Computed values

MACE-MPA-0 (machine-learned potential) run on TiMoPd4 [C2/m] finished: conventional cell volume = 183.7 Å³, number of atoms in the cell = 12, volume per atom = 15.31 Å³